| Formula | Symmetry | Theory | Remark | Ratio of bulk to shear moduli (K/G) | Speed of sound (longitudinal) [km/s] | v_t [km/s] | Mean sound velocity v_m [km/s] | Debye temperature [K] | Minimum lattice contribution to the thermal conductivity [W m⁻¹ K⁻¹] |
|---|---|---|---|---|---|---|---|---|---|
| SrY2Se4 | Cmcm | r2SCAN+rVV10 | - | 1.98 | 4.45 | 2.44 | 2.72 | 268 | 0.57 |
| Ag3ZnAl4 | Pmn21 | r2SCAN | metallic, and in good metals electrons carry most of the heat | 3.10 | 4.64 | 2.20 | 2.48 | 292 | 0.79 |
| K2TiSi6O15 | P-1 | r2SCAN | - | 1.71 | 6.76 | 3.87 | 4.30 | 541 | 1.4 |
| CoNi4Zn5 | P4/mmm | r2SCAN | metallic, and in good metals electrons carry most of the heat | 2.36 | 5.39 | 2.80 | 3.13 | 411 | 1.2 |
| WMoSeS3 | P-6m2 | r2SCAN+rVV10 | - | 1.43 | 4.05 | 2.44 | 2.70 | 303 | 0.71 |
| Sr2Pt6BP | R-3m | r2SCAN | metallic, and in good metals electrons carry most of the heat | 4.63 | 3.77 | 1.54 | 1.75 | 199 | 0.56 |
| BaAu6Al | R-3m | r2SCAN | metallic, and in good metals electrons carry most of the heat | 4.97 | 2.99 | 1.19 | 1.35 | 142 | 0.37 |
| Mg2Pd5Au5 | C2/m | r2SCAN | metallic, and in good metals electrons carry most of the heat | 3.10 | 3.97 | 1.89 | 2.12 | 250 | 0.68 |
| Sr2Pt6SiSb | C2/m | r2SCAN | metallic, and in good metals electrons carry most of the heat | 2.77 | 3.68 | 1.82 | 2.04 | 218 | 0.52 |
| HfPdSb | Pnma | r2SCAN | metallic, and in good metals electrons carry most of the heat | 5.50 | 3.89 | 1.49 | 1.69 | 187 | 0.53 |
| La3MgPd12 | P4/mmm | r2SCAN | metallic, and in good metals electrons carry most of the heat | 2.95 | 4.20 | 2.03 | 2.28 | 260 | 0.68 |
| BaSrAsI | R3m | r2SCAN+rVV10 | - | 1.68 | 3.36 | 1.94 | 2.15 | 190 | 0.35 |